Task: estimate the GGA-PBEsol result for BaSr$_2$Tl$_3$S$_3$Cl$_3$ in Cm, No. 8 (biaxially strained by +1% in the (001) plane).
Answer: softest optical mode frequency at q = 0 (negative if unstable) 43.14 cm-1, mean electronic dielectric constant ε$_∞$ 4.627 and orientationally averaged refractive index in the long-wavelength limit 2.151

Q: What does HSE give for iron palladium in I4$_1$/amd, No. 141 (biaxially strained by +0.5% in the (001) plane)?
A: The softest optical mode frequency at q = 0 (negative if unstable) is -245.0 cm-1.

Q: What does GGA-PBEsol give for ZrTi$_2$CuCd$_2$ in I4/mmm, No. 139 (constrained to the ZrTi$_2$CuIn$_2$ lattice)?
A: The softest optical mode frequency at q = 0 (negative if unstable) is 60.83 cm-1.

Task: estimate the HSE result for aluminium antimonide (shear strain of +0.75% between the [110] and [001] directions).
Answer: softest optical mode frequency at q = 0 (negative if unstable) 318.4 cm-1

Q: What does SG4 give for Zn2Sn2As3Sb in C2 (-2.4% biaxial strain in the (001) plane, other dimensions held)?
A: The softest optical mode frequency at q = 0 (negative if unstable) is 38.09 cm-1.

Task: estimate the PET-OMat-S (machine-learned potential) result for Y$_4$In$_3$GaSe$_2$ in Pm, No. 6 (uniaxial strain ε = +2.4% along [010]).
Answer: softest optical mode frequency at q = 0 (negative if unstable) 58.76 cm-1

Task: estimate the PET-MAD-S 1.6 (machine-learned potential) result for Ti$_4$WPd$_3$ in P4/mmm, No. 123.
Answer: softest optical mode frequency at q = 0 (negative if unstable) 64.58 cm-1

Q: What does MACE-MPA-0 (machine-learned potential) give for YCd$_2$SbO$_6$ in R3, No. 146?
A: The softest optical mode frequency at q = 0 (negative if unstable) is 80.29 cm-1.

Q: What does PET-MAD-S 1.6 (machine-learned potential) give for SrLaIn in P63/mmc?
A: The softest optical mode frequency at q = 0 (negative if unstable) is 66.57 cm-1.

Task: estimate the SevenNet-0 (machine-learned potential) result for MgZn$_4$S$_5$ in R-3m, No. 166.
Answer: softest optical mode frequency at q = 0 (negative if unstable) -28.11 cm-1

Q: What does PET-OMAD-S+D3(BJ) (machine-learned potential) give for BiSb$_3$S$_6$ in Cm, No. 8?
A: The softest optical mode frequency at q = 0 (negative if unstable) is 51.69 cm-1.

Q: What does r²SCAN give for MgHg$_3$S$_4$ in C2/m, No. 12?
A: The softest optical mode frequency at q = 0 (negative if unstable) is -78.85 cm-1.

Task: estimate the PET-OMat-S (machine-learned potential) result for ZrTiV$_4$Mo$_6$ in C2/m, No. 12.
Answer: softest optical mode frequency at q = 0 (negative if unstable) 128.8 cm-1

Q: What does MACE-MPA-0 (machine-learned potential) give for HfAu$_2$Zn in P4/mmm, No. 123?
A: The softest optical mode frequency at q = 0 (negative if unstable) is 62.86 cm-1.

Task: estimate the PET-OMAD-S (machine-learned potential) result for Sc$_2$RuPt in P4/mmm, No. 123 (biaxially strained by +3% in the (100) plane).
Answer: softest optical mode frequency at q = 0 (negative if unstable) 110.4 cm-1

Q: What does r²SCAN give for In2GaAl2As5 in Imm2?
A: The softest optical mode frequency at q = 0 (negative if unstable) is 49.54 cm-1, the mean phonon thermal conductivity κ$_{ph}$ at a temperature of 300 K is 19.61 W m⁻¹ K⁻¹ and the lattice thermal conductivity (κ$_{xx}$ + κ$_{yy}$ + κ$_{zz}$)/3 at 300 K with one isotope per element is 19.70 W m⁻¹ K⁻¹.

Q: What does r²SCAN give for lanthanum orthoantimonate in I4$_1$/a, No. 88?
A: The softest optical mode frequency at q = 0 (negative if unstable) is 85.10 cm-1.

Q: What does MACE-MPA-0 (machine-learned potential) give for CrNi$_3$S$_4$ in P-43m, No. 215?
A: The softest optical mode frequency at q = 0 (negative if unstable) is 73.79 cm-1.

When unstrained Bi2O3 (P21/c) is measured, the refractive index is 2.45 (at 589 nm).
Q: What does r²SCAN give for HP-bismuth sesquioxide (+1.6% biaxial strain in (10-10), no Poisson relaxation)?
A: The softest optical mode frequency at q = 0 (negative if unstable) is -31.46 cm-1, the mean electronic dielectric constant ε$_∞$ is 6.143 and the orientationally averaged refractive index in the long-wavelength limit is 2.478.

Task: estimate the r²SCAN result for ScZr$_4$Ga in Cmmm, No. 65.
Answer: softest optical mode frequency at q = 0 (negative if unstable) 74.60 cm-1

Task: estimate the r²SCAN result for Pb$_2$CdSn$_2$S$_5$ in R-3m, No. 166.
Answer: softest optical mode frequency at q = 0 (negative if unstable) 22.08 cm-1

Q: What does rVV10 give for ZrSn$_2$S$_4$Se$_2$ in Cm, No. 8 (+1.5% biaxial strain in (010), no Poisson relaxation)?
A: The softest optical mode frequency at q = 0 (negative if unstable) is 37.93 cm-1.

Task: estimate the PBEsol+D3(BJ)+SOC result for Cs$_2$Li$_4$AsSb in Pmm2, No. 25.
Answer: softest optical mode frequency at q = 0 (negative if unstable) 34.39 cm-1

Task: estimate the GGA-PBEsol result for Au$_5$In in P-6m2, No. 187.
Answer: softest optical mode frequency at q = 0 (negative if unstable) 25.89 cm-1, ρ$_{ab}$ (phonon-limited, 300 K) 7.102 μΩ cm, phonon contribution to the c-axis resistivity at 300 K 6.001 μΩ cm, electron-phonon interaction constant lambda 0.317 and electronic mean free path ℓ at 300 K 16.70 nm

Task: estimate the SevenNet-0 (machine-learned potential) result for Ga4GeSb2Se in I-42m.
Answer: softest optical mode frequency at q = 0 (negative if unstable) 61.83 cm-1

Q: What does r²SCAN give for Ca3AuN in Pm-3m (-2.4% uniaxial strain along [001])?
A: The softest optical mode frequency at q = 0 (negative if unstable) is 73.17 cm-1.

Q: What does GGA-PBEsol give for BeCdSe$_2$ in Cm, No. 8 (biaxially strained by -1.5% in the (010) plane)?
A: The softest optical mode frequency at q = 0 (negative if unstable) is 36.54 cm-1, the mean electronic dielectric constant ε$_∞$ is 6.998 and the orientationally averaged refractive index in the long-wavelength limit is 2.646.

Q: What does r²SCAN give for alpha′-Ag$_3$In (uniaxial strain ε = -1% along [111]) (remark: doubtful: the k-mesh, or the interpolation on it, may be too coarse)?
A: The softest optical mode frequency at q = 0 (negative if unstable) is 88.96 cm-1.

Task: estimate the HSE result for Mg$_4$RhCd in P4/mmm, No. 123.
Answer: softest optical mode frequency at q = 0 (negative if unstable) 59.00 cm-1

Task: estimate the GGA-PBEsol result for Ta$_3$N$_2$S in P6$_3$/mmc, No. 194.
Answer: softest optical mode frequency at q = 0 (negative if unstable) 51.41 cm-1

Task: estimate the PET-OMat-S (machine-learned potential) result for Zr$_2$AuAs$_4$ in P-4m2, No. 115 (constrained to the Zr$_2$CuAs$_4$ lattice).
Answer: softest optical mode frequency at q = 0 (negative if unstable) 56.98 cm-1

Task: estimate the rVV10 result for YSeI in Pmmn, No. 59 (biaxially strained by -1% in the (001) plane).
Answer: softest optical mode frequency at q = 0 (negative if unstable) 39.45 cm-1